First-principles data

With r²SCAN, we obtain for NbV2Pt8 (C2/m) an orbital-resolved DOS at E_F for Nb 4d (eV⁻¹ per Nb atom) of 0.59, an orbital-resolved DOS at E_F for V 3d (eV⁻¹ per V atom) of 1.72 and an orbital-resolved DOS at E_F for Pt 5d (eV⁻¹ per Pt atom) of 0.47.
Calculations on Sn₂Ni₂La (I4/mmm, No. 139) with r²SCAN yield an orbital-resolved DOS at E_F for La 5d (eV⁻¹ per La atom) of 0.94, an orbital-resolved DOS at E_F for La 4f (eV⁻¹ per La atom) of 0.078, an orbital-resolved DOS at E_F for Ni 3d (eV⁻¹ per Ni atom) of 0.83, an orbital-resolved DOS at E_F for Sn 5s (eV⁻¹ per Sn atom) of 0.045 and an orbital-resolved DOS at E_F for Sn 5p (eV⁻¹ per Sn atom) of 0.40.
With r²SCAN, we obtain for Ga₃MnCa₃Ge₂ (P6̄2m, No. 189) an orbital-resolved DOS at E_F for Ca 3d (eV⁻¹ per Ca atom) of 0.20, an orbital-resolved DOS at E_F for Mn 3d (eV⁻¹ per Mn atom) of 0.56, an orbital-resolved DOS at E_F for Ga 4s (eV⁻¹ per Ga atom) of 0.052, an orbital-resolved DOS at E_F for Ga 4p (eV⁻¹ per Ga atom) of 0.20, an orbital-resolved DOS at E_F for Ge 4s (eV⁻¹ per Ge atom) of 0.010 and an orbital-resolved DOS at E_F for Ge 4p (eV⁻¹ per Ge atom) of 0.41.
With r²SCAN, we obtain for In₈Au₃Sr₃ (Immm, No. 71) an orbital-resolved DOS at E_F for Sr 4d (eV⁻¹ per Sr atom) of 0.44, an orbital-resolved DOS at E_F for Au 5d (eV⁻¹ per Au atom) of 0.072, an orbital-resolved DOS at E_F for In 5s (eV⁻¹ per In atom) of 0.067 and an orbital-resolved DOS at E_F for In 5p (eV⁻¹ per In atom) of 0.30.
Calculations on AlZn₃La₆ (P2₁/m, No. 11) with r²SCAN yield an orbital-resolved DOS at E_F for La 5d (eV⁻¹ per La atom) of 0.98, an orbital-resolved DOS at E_F for La 4f (eV⁻¹ per La atom) of 0.12, an orbital-resolved DOS at E_F for Zn 3d (eV⁻¹ per Zn atom) of 0.013 and an orbital-resolved DOS at E_F for Al 3p (eV⁻¹ per Al atom) of 0.40.
Calculations on PtRhLaCa (Amm2, No. 38) with r²SCAN yield an orbital-resolved DOS at E_F for Ca 3d (eV⁻¹ per Ca atom) of 0.084, an orbital-resolved DOS at E_F for La 5d (eV⁻¹ per La atom) of 0.16, an orbital-resolved DOS at E_F for La 4f (eV⁻¹ per La atom) of 0.021, an orbital-resolved DOS at E_F for Rh 4d (eV⁻¹ per Rh atom) of 0.13 and an orbital-resolved DOS at E_F for Pt 5d (eV⁻¹ per Pt atom) of 0.062.
With r²SCAN, we obtain for Zn₄HfMg (P6/mmm, No. 191) an orbital-resolved DOS at E_F for Hf 5d (eV⁻¹ per Hf atom) of 0.80 and an orbital-resolved DOS at E_F for Zn 3d (eV⁻¹ per Zn atom) of 0.009.
With r²SCAN, we obtain for HfNb4In (Cmmm) an orbital-resolved DOS at E_F for Hf 5d (eV⁻¹ per Hf atom) of 0.55, an orbital-resolved DOS at E_F for Nb 4d (eV⁻¹ per Nb atom) of 0.73, an orbital-resolved DOS at E_F for In 5s (eV⁻¹ per In atom) of 0.038 and an orbital-resolved DOS at E_F for In 5p (eV⁻¹ per In atom) of 0.27.
With r²SCAN, we obtain for AuPdLa₄ (P4/mcc, No. 124) an orbital-resolved DOS at E_F for La 5d (eV⁻¹ per La atom) of 0.73, an orbital-resolved DOS at E_F for La 4f (eV⁻¹ per La atom) of 0.069, an orbital-resolved DOS at E_F for Pd 4d (eV⁻¹ per Pd atom) of 0.090 and an orbital-resolved DOS at E_F for Au 5d (eV⁻¹ per Au atom) of 0.044.
Calculations on Y2Pt4Ga3Si (P-4m2) with r²SCAN yield an orbital-resolved DOS at E_F for Y 4d (eV⁻¹ per Y atom) of 0.50, an orbital-resolved DOS at E_F for Pt 5d (eV⁻¹ per Pt atom) of 0.16, an orbital-resolved DOS at E_F for Ga 4s (eV⁻¹ per Ga atom) of 0.027, an orbital-resolved DOS at E_F for Ga 4p (eV⁻¹ per Ga atom) of 0.28 and an orbital-resolved DOS at E_F for Si 3p (eV⁻¹ per Si atom) of 0.16.
Calculations on SnIn₃Pd₁₂ (P4/mmm, No. 123) with r²SCAN yield an orbital-resolved DOS at E_F for Pd 4d (eV⁻¹ per Pd atom) of 0.69, an orbital-resolved DOS at E_F for In 5s (eV⁻¹ per In atom) of 0.19, an orbital-resolved DOS at E_F for In 5p (eV⁻¹ per In atom) of 0.16, an orbital-resolved DOS at E_F for Sn 5s (eV⁻¹ per Sn atom) of 0.15 and an orbital-resolved DOS at E_F for Sn 5p (eV⁻¹ per Sn atom) of 0.21.
With r²SCAN, we obtain for ZnFeCr₂N (P4/mmm, No. 123) an orbital-resolved DOS at E_F for Cr 3d (eV⁻¹ per Cr atom) of 0.48, an orbital-resolved DOS at E_F for Fe 3d (eV⁻¹ per Fe atom) of 1.26, an orbital-resolved DOS at E_F for Zn 3d (eV⁻¹ per Zn atom) of 0.012 and an orbital-resolved DOS at E_F for N 2p (eV⁻¹ per N atom) of 0.042.
With r²SCAN, we obtain for PtZnGe (P4/nmm) an orbital-resolved DOS at E_F for Pt 5d (eV⁻¹ per Pt atom) of 0.19, an orbital-resolved DOS at E_F for Zn 3d (eV⁻¹ per Zn atom) of 0.005, an orbital-resolved DOS at E_F for Ge 4s (eV⁻¹ per Ge atom) of 0.069 and an orbital-resolved DOS at E_F for Ge 4p (eV⁻¹ per Ge atom) of 0.32.
Calculations on YPdAs2 (I4/mmm) with r²SCAN yield an orbital-resolved DOS at E_F for Y 4d (eV⁻¹ per Y atom) of 0.51, an orbital-resolved DOS at E_F for Pd 4d (eV⁻¹ per Pd atom) of 0.72, an orbital-resolved DOS at E_F for As 4s (eV⁻¹ per As atom) of 0.028 and an orbital-resolved DOS at E_F for As 4p (eV⁻¹ per As atom) of 0.57.
Calculations on In₉Pd₄Ca₁₁ (Cmmm, No. 65) with r²SCAN yield an orbital-resolved DOS at E_F for Ca 3d (eV⁻¹ per Ca atom) of 0.41, an orbital-resolved DOS at E_F for Pd 4d (eV⁻¹ per Pd atom) of 0.17, an orbital-resolved DOS at E_F for In 5s (eV⁻¹ per In atom) of 0.039 and an orbital-resolved DOS at E_F for In 5p (eV⁻¹ per In atom) of 0.79.
With r²SCAN, we obtain for MgSc₂YC (P4/mmm, No. 123) an orbital-resolved DOS at E_F for Y 4d (eV⁻¹ per Y atom) of 1.15, an orbital-resolved DOS at E_F for Sc 3d (eV⁻¹ per Sc atom) of 0.65 and an orbital-resolved DOS at E_F for C 2p (eV⁻¹ per C atom) of 0.037.